Simulation summary

Task: estimate the PBEsol result for monoclinic ZrTi$_2$V$_6$ in C2/m, #12.
Answer: bulk modulus 146 GPa

Task: estimate the r2SCAN result for ZrRuSn in P4/nmm.
Answer: plasma frequency 3.00 eV, rms Fermi velocity 5.07 ×10⁵ m/s, resistivity times mean free path 29.5 ×10⁻¹⁶ Ω m², lowest plasma frequency 2.90 eV, highest plasma frequency 3.04 eV and resistivity times mean free path along best axis 28.5 ×10⁻¹⁶ Ω m²